## MnK₃Cs₃Cl₈ (space group R3̄m, no. 166)
r2SCAN+U+rVV10 results
EFG tensor eigenvalue V_zz for Cs: -11.1 ×10²¹ V/m²
EFG asymmetry (Cs): 0.42
size of the Cs NMR quadrupolar coupling C_Q: 0.922 MHz
highest zero-field quadrupole resonance frequency of the Cs nuclei: 0.194 MHz
EFG tensor eigenvalue V_zz for K: 1.70 ×10²¹ V/m²
EFG asymmetry (K): 0.36

## Au₂SrB₂ (space group Fddd, no. 70)
SCAN results
calculated electronic band gap: 0.00 eV

## In₅Pd₂Y (space group Immm, no. 71)
r2SCAN results
stiffness coefficient c44: 25.8 GPa
stiffness coefficient c55: 21.9 GPa
stiffness coefficient c66: 29.2 GPa

## Pd2Au4Bi3 (space group C2/m)
r2SCAN results
mean Bader effective charge Q_B of Pd: -0.21 e
mean Bader effective charge Q_B of Au: -0.39 e
mean Bader effective charge Q_B of Bi: 0.66 e

## Co₃Ti₇ (space group P6₃mc, no. 186)
r2SCAN results
worst-axis ρ_0λ: 26.3 ×10⁻¹⁶ Ω m²

## CaMgCu17 (space group R3m)
r2SCAN results
EFG tensor eigenvalue V_zz for Ca: 1.30 ×10²¹ V/m²
EFG asymmetry (Ca): 0.00
size of the Ca NMR quadrupolar coupling C_Q: 1.28 MHz
highest zero-field quadrupole resonance frequency of the Ca nuclei: 0.275 MHz
EFG tensor eigenvalue V_zz for Mg: 0.44 ×10²¹ V/m²
EFG asymmetry (Mg): 0.00

## PdHgCuO₄ (space group Imma, no. 74)
HSE06 results
highest Cu on-site moment magnitude within atom-centered spheres: 0.73 μ_B
highest O on-site moment magnitude within atom-centered spheres: 0.12 μ_B

## Sc12C5N (space group C2/m)
r2SCAN results
magnetic moment: 0.03 μB per atom

## HgCd₂SeTe₂ (space group Imm2, no. 44)
PBEsol results
G_H: 13.95 GPa
isotropic Young's modulus in the Voigt–Reuss–Hill (VRH) scheme: 37.89 GPa
ν (Hill average): 0.358
polycrystalline longitudinal sound velocity: 3.114 km s⁻¹
shear sound speed (polycrystalline): 1.466 km s⁻¹
θ_D from the mean sound velocity: 154.1 K

## ordered Sn₀.₁Ge₀.₃Si₀.₆ (space group R3m, no. 160), (0001)-plane biaxial strain: +1.2%
HSE06 results
calculated electronic band gap: 0.74 eV

## CuNi (space group Pnma, no. 62)
r2SCAN + SOC results
spin magnetization: 0.24 T

## MgBaS₂ (space group Cmcm, no. 63)
r2SCAN+rVV10 results
remark: elastically unstable
stiffness coefficient c11: 107 GPa
stiffness coefficient c12: 45.9 GPa
stiffness coefficient c13: 25.0 GPa
stiffness coefficient c22: 95.8 GPa
stiffness coefficient c23: 27.6 GPa
stiffness coefficient c33: 75.8 GPa